Calculations on Cs3RbNa2Sb2 (P3m1, #156) with HSE06 yield a cell volume of 362.4 Å³ and a number of formula units Z of 1. Calculations on Hf3Nb3Al6C10 (P-3m1, #164) with PBEsol yield a cell volume V of 251.6 Å³ and a number of atoms in the cell of 22.